Computed values

crystal; symmetry; system; theory; remark; formation energy [eV per atom]; lab value
CH7P7S4; Pc, monoclinic; -; HSE06+D3(BJ); doubtful: it includes the strain energy of another functional's geometry; 0.1; -
La8Sb5As; I-4, tetragonal; -; r2SCAN+rVV10; -; -1.4; -
barium vanadium selenide (BaVSe4); P-1, triclinic; -; DFT (r2SCAN); -; -1.2; -
nickel aluminum antimonide (Ni15Al4Sb); P4/mmm, tetragonal; -; DFT (r2SCAN); -; -0.4; -
K3Cu3SeS2; Cmcm; -; r2SCAN+rVV10; -; -0.8; -
Na2Ba6Cr2Ru2O17; P6_3/mmc, hexagonal; -; DFT (r2SCAN); -; -2.4; -
calcium lanthanum palladium silicide (CaLaPd4Si4); P4/mmm, tetragonal; -; DFT (r2SCAN); -; -0.9; -
intermetallic Mg3Pt2PdGa3; P-62m, hexagonal; -; DFT (PBEsol); -; -0.7; -
intermetallic Au3In2Sn; P2_1/m, monoclinic; -; DFT (r2SCAN); -; -0.2; -
BaSrGaNbO6; R-3m, rhombohedral; 2/2 superlattice; DFT (PBEsol); -; -2.8; -
intermetallic La2Rh4Sn3; Cmce, orthorhombic; -; DFT (r2SCAN); -; -0.8; -
lanthanum gold zinc silicide (LaAu2ZnSi); I-4m2, tetragonal; -; DFT (r2SCAN); -; -0.6; -
Cu7Ga5; P-1; -; DFT (r2SCAN); -; -0.1; -
RuBr2Cl; Amm2, orthorhombic; -; r2SCAN+rVV10; -; -0.5; -
hafnium tantalum aluminum carbide (Hf5TaAlC3); P3m1, trigonal; -; MACE-MPA-0 (machine-learned potential); -; -0.5; -
palladium zinc antimonide (Pd7ZnSb2); I4/mmm, tetragonal; -; DFT (r2SCAN); -; -0.4; -
intermetallic CaIr2Ga2; P4/nmm, tetragonal; -; DFT (r2SCAN); -; -0.7; -
molybdenum aluminum silicide (Mo2AlSi); Cmcm, orthorhombic; -; DFT (r2SCAN); -; -0.2; -
dialuminum triselenide (Al2Se3); Cc, monoclinic; -; RPA@r2SCAN; -; -1.1; formation enthalpy -566.9 kJ/mol (monoclinic, 298.15 K)
GaAl3As2Sb2; P3m1, trigonal; -; DFT (LDA); -; -0.2; -
Sr4SeBr6; P42/nmc; -; r2SCAN+rVV10; -; -2.4; -
intermetallic ZrRhZnIn; F-43m, cubic; -; DFT (r2SCAN); -; -0.5; -
CsKScInCl6; R3, rhombohedral; -; DFT (r2SCAN); -; -2.1; -
C14H8Cl2N2O2; P2_1/c, monoclinic; -; r2SCAN+rVV10; -; -0.1; -